Calculated properties

Task: estimate the VASP (PBEsol) result for 10^20.25 cm⁻³ Ga-doped germanium grown at a temperature of 800 °C.
Answer: supersaturation -0.528 eV

Q: What does VASP (PBEsol) give for synthetic diamond (C) grown at 1100 °C and containing beryllium impurities at 10^17.4 per cm³?
A: The supersaturation is 3.26 eV.